Calculated properties

formula  theory  current-weighted MFP at 300 K [nm]  conductivity spin polarization (σ_maj − σ_min)/(σ_maj + σ_min) [%]
inverse Heusler Fe2CoAl  PBEsol  15  64